{"formula": "MoBiO4", "sg": "Cmcm", "xc": "the RPA on formation and cohesion (on r2SCAN's orbitals)", "atomisation energy per atom within the random phase approximation (RPA) [eV atom⁻¹]": 4.84, "RPA-calculated E_form [eV atom⁻¹]": -1.72}